Calculated properties

Within r2SCAN+rVV10 with HSE06 band edges, F on S's site in Ga2TeS4 (space group I4/m) (in the growth that favours it most) (remark: further charges may be stable) is found to have a defect formation energy ΔHD,q (q = +1, EF = EV) of 0.44 eV, a defect formation energy ΔHD,q (q = 0, EF = EV) of 1.95 eV and a defect formation energy ΔHD,q (q = -1, EF = EV) of 3.00 eV. tetragonal Zr3Ti2Ag (space group #123) was studied in vdW-DF2, where its mean density of states in a window of roughly ±0.2 eV centred on EF equals 1.241 states/eV per atom. Within r2SCAN, monoclinic Re8RuOs (space group #6) is found to have an average volume per atom of 14 Å³ per atom. Ta2Nb2AsN3 (space group Pmm2) (-1.6% biaxial strain in the (001) plane) was studied in BEEF-vdW, where its theoretical electronic band gap equals 0.0 eV. Within r2SCAN, tetragonal Y3MgRh2 (space group #123) is found to have a closest Y–Rh contact distance of 2.93 Å and a closest Y–Mg contact distance of 3.36 Å. The 193Ir Mössbauer spectrum of LaNiIrAl5 (space group Imm2) was studied in r2SCAN, where its Ir isomer shift relative to Ir metal equals 1.18 mm/s. tetragonal HfTiSi (space group #129) was studied in HSE06 (remark: doubtful: it includes the strain energy of another functional's geometry), where its E − E(P-62m) equals 43.29 meV per atom. N at the Se position (N_Se) in monoclinic HgCd2Se3 (space group #9) (under growth conditions most conducive to the defect, on the 4a site at (0.37, 0.25, 0.63)) was studied in r2SCAN+rVV10 with HSE06 band edges, where its defect formation energy with EF halfway between the VBM and CBM equals 3.93 eV.